formula, space group, case, functional, result
C8H7FO3, C2, -, r2SCAN+rVV10 shifted to the HSE06 gap, "E_onset (direct absorption, α = 1/μm) 4.53 eV; calculated absorption onset relative to the band gap 0.08 eV; E_onset (direct absorption, α = 10/μm) 5.13 eV; direct absorption coefficient at 589 nm 0.00 per μm; ideal PCE at 0.5 μm absorber thickness (direct transitions only) 0.0 %"
orthorhombic PdTaGeSi, Pmn21, -, HSE06, density of states within about 0.2 eV of the Fermi energy 0.384 states/eV per atom; Voigt–Reuss–Hill shear modulus 46.85 GPa; aggregate Young's modulus Y (VRH) 128.0 GPa; Poisson's ratio (Hill) 0.366; aggregate compressional wave velocity V_P 4.689 km/s; polycrystalline transverse sound velocity 2.154 km/s
Na3BS3, C2/c, holes, HSE06 + spin-orbit coupling, Seebeck coefficient at 600 K and a carrier concentration of 1e+18 cm⁻³ 784 μV/K; Seebeck coefficient at 600 K and a carrier concentration of 1e+19 cm⁻³ 585 μV/K; Seebeck coefficient at 600 K and a carrier concentration of 1e+20 cm⁻³ 387 μV/K; Seebeck coefficient at 600 K and a carrier concentration of 1e+21 cm⁻³ 192 μV/K
cubic CrAsSe, P213, -, r²SCAN, "n(Se 4p) per atom summed over filled states 4.4; selenium 4p band centre (filled states only, valence band top at zero) -3.30 eV"